Calculated properties

- amorphous Si23Ag20S57: r2SCAN+rVV10 (remark: a learned potential made the glass; this method failed its lab check; its conductivities tend to be low) AF thermal conductivity at 100 K 0.191 W/(m K), AF thermal conductivity at 150 K 0.222 W/(m K), AF thermal conductivity at 200 K 0.239 W/(m K), AF thermal conductivity at 250 K 0.249 W/(m K), AF thermal conductivity at 400 K 0.263 W/(m K), AF thermal conductivity at 500 K 0.267 W/(m K)
- amorphous Ge₁₆As₁₇Se₆₇ (at.%): r2SCAN+rVV10 (remark: a learned potential made the glass; this method failed its lab check; its conductivities tend to be low) AF thermal conductivity at 100 K 0.126 W/(m K), AF thermal conductivity at 150 K 0.135 W/(m K), AF thermal conductivity at 200 K 0.138 W/(m K), AF thermal conductivity at 250 K 0.140 W/(m K), AF thermal conductivity at 400 K 0.143 W/(m K), AF thermal conductivity at 500 K 0.143 W/(m K)